DFT results

## Ca3SiO(100) with a Pt(110) overlayer
r2SCAN+rVV10 results
minimum interfacial distance: 2.30 Å
interface dipole: 3.63 eV